With PBEsol+DMFT, we obtain for a neutral Mo-on-Se antisite (site 2 of 2) in W3MoS4Se2Te2 [P3m1] (36-atom cell) a largest local d moment surviving at long times in the paramagnet of 1.526 μB and a maximum instantaneous local moment of a d shell of 2.220 μB.